Formula & Symmetry & measured & Functional & Remark & Result \\
\hline
B1 Ca2 N3 Sr1 & P4/mmm & - & HSE06 & - & electronic permittivity 4.56; refractive index 2.14; birefringence 0.324; reflectance below the gap 0.131; electronic polarisability 14.3 Å³ per formula unit \\
C$_4$H$_7$ClN$_2$Na$_2$O$_4$S & Imma & - & r2SCAN and r2SCAN+rVV10 & - & electronic permittivity 2.77; ionic permittivity 2.17; refractive index 1.66; birefringence 0.322; reflectance below the gap 0.062; electronic polarisability 20.8 Å³ per formula unit \\
Al1 La3 O6 & Cmc2$_1$ & - & HSE06 & - & electronic permittivity 3.63; refractive index 1.91; birefringence 0.015; reflectance below the gap 0.097; electronic polarisability 17.4 Å³ per formula unit \\
B-type aluminum metaphosphate & P2$_1$/c & AlP3O9 (amorphous): refractive index 1.531 (at 546.06 nm, melt-quenched glass) & r²SCAN & - & electronic permittivity 2.21; ionic permittivity 2.08; refractive index 1.49; birefringence 0.020; reflectance below the gap 0.038; electronic polarisability 12.5 Å³ per formula unit \\
BaV2F12 & C2 & - & r2SCAN and r2SCAN+rVV10 & - & electronic permittivity 2.50; ionic permittivity 3.24; refractive index 1.58; birefringence 0.007; reflectance below the gap 0.051; electronic polarisability 16.7 Å³ per formula unit \\
Ag1 La1 Se4 Sr2 & P2/m & - & r2SCAN and r2SCAN+rVV10 & has imaginary modes & electronic permittivity 5.96; refractive index 2.44; birefringence 0.049; reflectance below the gap 0.175; electronic polarisability 33.8 Å³ per formula unit; highest polar longitudinal frequency 211 cm-1 \\
C2 Cs1 Gd1 O6 & P$\bar{1}$ & - & HSE06 & - & electronic permittivity 2.76; refractive index 1.66; birefringence 0.073; reflectance below the gap 0.062; electronic polarisability 12.6 Å³ per formula unit \\
Fe2 O18 Se6 Sr3 & R$\bar{3}$c & - & HSE06 & - & electronic permittivity 3.30; refractive index 1.82; birefringence 0.099; reflectance below the gap 0.084; electronic polarisability 45.9 Å³ per formula unit \\
NbBr4 & C2/m & - & r2SCAN and r2SCAN+rVV10 & - & electronic permittivity 5.27; ionic permittivity 2.55; refractive index 2.30; birefringence 0.532; reflectance below the gap 0.155; electronic polarisability 20.1 Å³ per formula unit \\
Ga1 La1 Mn1 O5 & Pbam & - & HSE06 & - & electronic permittivity 4.79; refractive index 2.19; birefringence 0.213; reflectance below the gap 0.139; electronic polarisability 12.7 Å³ per formula unit \\
F6 Fe1 Y1 & Fm$\bar{3}$m & - & r2SCAN+U and HSE06 & has imaginary modes & electronic permittivity 2.04; ionic permittivity 4.53; refractive index 1.43; birefringence 0.000; reflectance below the gap 0.031; electronic polarisability 8.54 Å³ per formula unit \\
Hf1 O5 W1 & P$\bar{1}$ & - & r2SCANh & - & electronic permittivity 4.68; lowest optical vibration at Γ 81 cm⁻¹; highest vibration at Γ, with the longitudinal shift 998 cm⁻¹ \\